First-principles data

Q: What does r2SCAN+rVV10 give for CsIn2NpBr6 [R3]?
A: The E_hull is 80 meV/atom, the cohesive energy of the solid is 3.42 eV atom⁻¹, the ρ is 4.63 g/cm³ and the formation enthalpy with spin-orbit coupling is -1.399 eV atom⁻¹.

Task: estimate the r2SCAN meta-GGA result for SrIn2Ga [Amm2].
Answer: unscreened Drude plasma energy 4.03 eV, minimum unscreened ħω_p over polarizations 3.61 eV, lowest plasmon frequency 11.50 eV, plasmonic figure of merit −ε′/ε″ at 633 nm 0.16, fraction of incident sunlight absorbed by an opaque specimen 34 % and daylight transmission at 10 nm thickness 15 %